DFT results

Calculations on TlBa₃US₆ (R-3c, #167) with r2SCAN+rVV10 yield a 298 K rms displacement ⟨u_c²⟩^(1/2) of sulfur atoms of 0.110 Å and an rms displacement of S perpendicular to c at 298 K of 0.112 Å.